cubic Sr2IrNiO6 by HSE06 => computed band gap 1.7 eV
tetragonal ZrNi9Zn2 (space group P4/mmm) by r2SCAN => computed band gap 0.0 eV
trigonal Ag2InAlO4 (space group P-3m1) by an optimally tuned hybrid with spin-orbit coupling => computed band gap 2.9 eV
trigonal CGe7 (space group P3m1) by HSE06 => computed band gap 0.0 eV
Zr2PbC MAX phase by PBEsol => computed band gap 0.0 eV
cubic KLi3U4S12 (space group Im-3) by r2SCAN => computed band gap 1.2 eV
orthorhombic YPb2 (space group Cmcm) by r2SCAN => computed band gap 0.0 eV
Cs2Rb2PuO6 (space group C2/m) by HSE06 => computed band gap 2.6 eV
LaYInGa, (110) slab, ~8 Å thick, outermost In replaced by Tl by HISS+SOC => computed band gap 0.0 eV
C26H36CoN2O14 (space group P-1) by HSE06 => computed band gap 4.5 eV
RuPSe (space group P21/c), at 3 GPa by N12-SX => computed band gap 0.9 eV
monoclinic VRh (space group P2/m), (001) plane strained biaxially by +2% by LDA => computed band gap 0.0 eV
ZrTiZnGa (space group I-4m2) by r2SCAN => computed band gap 0.0 eV
tetragonal Ba3Sn2O7 (space group I4/mmm) by TASK => computed band gap 3.3 eV
orthorhombic InGa2Al2N5 (space group Imm2) by PBEsol0 => computed band gap 3.8 eV
tetragonal Mg14NiVO16 (space group P4/mmm) by HSE06 => computed band gap 2.8 eV
K6RhF12 (space group P-1) by r2SCAN => computed band gap 0.6 eV
monoclinic BiSb9 (space group Cm) by HSE06 => computed band gap 0.0 eV
monoclinic SrCuP2O7 (space group P2_1/c) by r2SCAN => computed band gap 1.7 eV
HfWS2Te2 (space group P3m1) by rVV10 => computed band gap 0.0 eV
rhombohedral LaScIn2O6 (space group R-3), same cell size and shape as LaAlIn2O6 by r2SCAN+rVV10 => computed band gap 3.7 eV
AgIn(Se1−xSx)2 (x = 0.375) (space group I-42d), disordered solid solution by HSE06 => computed band gap 1.1 eV
hexagonal ScGaO3 (space group P6_3cm) by DD-RSH-CAM with spin-orbit coupling => computed band gap 6.2 eV
triclinic C10H14B2Cl4N2O4Pd (space group P-1) by r2SCAN+rVV10 => computed band gap 2.0 eV
monoclinic MgIn2F8 (space group C2/m) by HSE06 => computed band gap 6.4 eV
MnNi2Al3 (space group P4/mmm) by LDA => computed band gap 0.0 eV
Ta3O7F (space group Cmmm) by HSE06 => computed band gap 3.8 eV
Mg4Y3Cu2, (001) slab, film thickness ~8 Å, plane indexed on the ordered lattice by BEEF-vdW => computed band gap 0.0 eV
(GaxAl1−x)2O3 (x = 0.104) (space group R-3c), disordered solid solution by HSE06 => computed band gap 7.5 eV
tetragonal MgPb2ZnS4 (space group I-4) by HSE06 (remark: doubtful: the cell's symmetry or starting geometry may have kept it from a lower structure) => computed band gap 1.7 eV
orthorhombic CeY3N4 (space group Cmmm) by r2SCAN => computed band gap 0.0 eV
orthorhombic TaNb3V4Al4 (space group Pmm2), (001) plane strained biaxially by +1% by HSE06 => computed band gap 0.0 eV